Computed values

| Formula | Space group | Case | Theory | Remark | Result |
|---|---|---|---|---|---|
| Ti3CPN | P-3m1, No. 164 | - | r2SCAN | - | volume 11.5 Å³ per atom |
| CrCs2Cl4F2 | C2/m, No. 12 | - | r2SCAN+U+rVV10 shifted to the HSE06 gap | - | refractive index at long wavelengths 1.83; electronic permittivity 3.35; refractive index at 589 nm 2.00; birefringence at long wavelengths 0.133; birefringence at 589 nm 0.269; onset of direct absorption at 1 per μm 2.02 eV |
| P4/nmm SnO(001) on Fm-3m BaTe(100) | - | - | r2SCAN+rVV10 | - | work of separation 0.281 J/m²; shortest distance across 3.72 Å; interface dipole 0.144 eV |
| Eu-Pd-Cd compound EuPdCd | Pnma, No. 62 | - | r2SCAN | - | resistivity times mean free path along worst axis 21.9 ×10⁻¹⁶ Ω m²; spin polarisation of current -25 % |
| Sr2ZnWO6 | P21/c | O vacancy, site 4e at 0.31 0.24 0.03 | HSE06 | further charges may be stable; The perfect crystal gains by a distortion that a defect or a carrier set off in another calculation, so it is probably unstable at 0 K, and these numbers are for the undistorted form | transition level above valence band (+2/0) 3.54 eV; transition level below conduction band (+2/0) 1.04 eV; transition level above valence band (0/-1) 3.79 eV; transition level below conduction band (0/-1) 0.79 eV |
| Ti-Mg compound Ti4Mg3 | I4/mmm, No. 139 | - | PBEsol | - | density of states within about 0.2 eV of the Fermi level 0.589 states/eV per atom |
| Zr-Ni-Rh-Ga compound Zr3Ni2RhGa3 | P-62m, No. 189 | - | r2SCAN | - | absorption of a small sphere in water (400 to 700 nm) 10 μm²/μm³; absorption of a small sphere in water (700 to 1350 nm) 4.1 μm²/μm³ |
| calcium europium tantalum oxide Ca2EuTaO6 | Pc, No. 7 | - | r2SCAN | - | sizes of spin moments (with spin-orbit coupling, Eu) 5.92 μB; net spin moment (with spin-orbit coupling) 5.98 μB per formula unit |
| Ba2AlS4 | P21/m | - | r2SCAN+rVV10 | - | daylight through a 10 nm film 95 %; width of hyperbolic range 1.96 eV; mean interband ε2 from 800 to 2500 nm 0.71 |
| potassium cerium manganese telluride KCeMnTe3 | Cmcm, No. 63 | - | r2SCAN+rVV10 | - | largest spin moment within a sphere 4.28 μB; best other order less best altermagnet -9.0 meV per magnetic atom |
| copper nickel vanadium oxide CuNiV4O12 | C2, No. 5 | - | HSE06 | - | sizes of the largest moments within atomic spheres (Ni) 1.70 μB; sizes of the largest moments within atomic spheres (Cu) 0.78 μB |
| scandium manganese aluminum silicide Sc3Mn3Al7Si5 | P6_3/mmc, No. 194 | - | r2SCAN | - | electrons per atom (filled shells, Si 3p) 2.9; band centre from the Fermi level (filled shells, Si 3p) -4.04 eV |